Computed values

* Mn2GaCr3O8 in #166: r2SCAN+U distance to the convex hull 1 meV per atom, density 5.10 g/cm³
* kotoite-type cadmium orthoborate: r²SCAN effective mass of electrons 0.38 m₀
* Sc3Ir4Ga in #166: r²SCAN lightness (L*) 76, colour parameter a* 1, CIELAB yellow-blue coordinate b* 11, C* value in CIELAB color space 11
* CaCrCoC2 in #119, ferromagnetic alignment: DFT-LDA (remark: doubtful: the run may have ended in a false, metastable or unconverged electronic or spin state) spin polarization around the Fermi energy -1.70 %, largest atomic spin magnetic moment 0.121 μB
* Co2(TeO3)F2 in #62, T = 300 K: r2SCAN+U κL along a 3.6 W m-1 K-1, κL,b 5.6 W m-1 K-1, κL along c 3.3 W m-1 K-1
* MgCd2Cl6 in C2/m: r2SCAN+D3(BJ) ΔHf -1.68 eV per atom
* Li4PtO4 in #87: GGA-PBEsol mean atomic volume 9.6 A^3/atom
* zinc telluride: AMSET without the carriers' screening of phonons (r2SCAN's bands fitted to HSE06's, with spin-orbit coupling) hole mobility at 600 K (AMSET) 41 cm2/V·s, AMSET-calculated p-type power factor maximized over carrier concentration at 600 K 14.7 μW/(cm K²), AMSET-predicted Seebeck coefficient α at nh = 10¹⁹ cm⁻³ and T = 600 K 357 μV K⁻¹, maximum p-type thermoelectric figure of merit at 600 K (assumed κL) 0.58, AMSET-calculated p-type mobility at 600 K along the axis with the second-highest mobility 41 cm2/V·s, hole POP scattering rate at 600 K (undoped crystal) 82.5 per ps
* TlOBr in #59: r2SCAN+rVV10 electron effective mass me* along the a direction 0.18 m₀, electron effective mass along c 0.23 m₀, electron effective mass along b 0.24 m₀
* Sr3Ir4Ga4 in #217: isotropic Eliashberg theory in PBEsol, with spin-orbit coupling isotropic Migdal–Eliashberg critical temperature including the spin-orbit interaction 1.0 K
* InGa3AlP5 in Imm2, (100) surface, 7.8 Å film: PET-MAD-S 1.6 (machine-learned potential) specific surface energy 0.85 J m-2
* Hf2Mn3Ge in #194, j: 1.05, double counting: fixed, bands: r2scan, kelvin: 600: r2SCAN+DMFT at 600 K with J = 1.05 eV and a fixed double counting change in resistivity ρ on lowering the assumed scattering rate from Γ to Γ/10 1 %, thermoelectric power factor S²σ of the paramagnetic phase at 600 K from DMFT 0.0 μW/(cm K²), electronic thermal conductivity κe in the paramagnetic state at 600 K from DMFT 8.1 W m-1 K-1
* BaCu2As2 in P4/nmm, +2.4% shear strain between [001] and [100]: rMS-RPBEl near-Fermi-level density of states (DOS, window half-width ≈ 0.2 eV) 0.381 states/eV per atom, strain energy per atom 2.120 meV per atom, shearing stress 1.411 GPa
* Sr2ScO3Cl in #129, uniaxial [110] strain of -3%: GGA-PBEsol (remark: without LO-TO splitting) top zone-centre optical mode 643 cm-1
* Ag0.13Ge0.16Te0.71 glass: r2SCAN+rVV10 (remark: a learned potential made the glass) harmonic specific heat at 500 K 0.213 J/(g K), harmonic specific heat at 600 K 0.213 J/(g K)
* MnCrSbF6 in #15: HSE calculated lowest direct bandgap 2.36 eV, calculated SOC-corrected band gap 2.27 eV
* In(101)/BeAl2O4(100): r2SCAN+rVV10 (remark: this method failed a lab check: work of separation) ideal work of separation (W_sep) 1.17 J m-2
* Zn2Sn2AsP3 in #5: r²SCAN stiffness matrix element C11 126 GPa, stiffness matrix element C12 52.2 GPa, stiffness matrix element C13 35.1 GPa, stiffness matrix element C22 107 GPa, stiffness matrix element C23 52.0 GPa, stiffness matrix element C33 125 GPa
* TiPtS4 in #10: r2SCAN+D3(BJ) mean atomic volume 19.1 A^3/atom
* EuHgBr2 in #166: r2SCAN+rVV10 calculated band gap 1.15 eV
* wurtzite GaN in P63mc, In on Ga's site next to interstitial N: HSE E(2+/1+) - E_VBM 0.42 eV, E_CBM - E(2+/1+) 2.78 eV, E(1+/0) - E_VBM 1.97 eV, E_CBM - E(1+/0) 1.23 eV
* Na2NdSmS4 in P2/m: HSE (remark: 4f levels left out) calculated lowest direct bandgap 3.09 eV
* Ag(111) on Bi2O3(−101) (bismite type): r2SCAN+rVV10 interfacial spacing d 2.33 Å
* Hf2ZrCoIr2Al3 in #38: r²SCAN density 10.9 g/cm³